Simulation summary

Calculations on ordered Mg0.5Hg0.5F2 (space group P4/mmm) with AK13 yield a calculated minimum direct energy gap of 3.619 eV.
Calculations on layered LiCoO2 with r2SCAN+D4 yield a calculated minimum direct band gap of 1.96 eV.
With r2SCAN with spin–orbit coupling, we obtain for Rb2Se3 (space group Cmc21) (remark: The undoped crystal's own electrons and holes change the coefficient by 10 μV/K or more up to 10¹⁹ per cm³ at 900 K, and the second set's often at heavier doping and lower temperature too. Those values, of which some even have their sign reversed, hang on the gap, and on giving electrons and holes the same relaxation time. r2SCAN usually makes a gap too narrow. HSE06 gives these bands a gap of 1.55 eV) an undoped conductivity σ divided by scattering time τ at 600 K of 0.0010 ×10¹⁸ per Ω m s and an undoped conductivity σ divided by scattering time τ at 900 K of 0.041 ×10¹⁸ per Ω m s.
Calculations on Ca6Zn2Sn (space group Immm) with r2SCAN yield a volume per atom of 31 Å³/atom.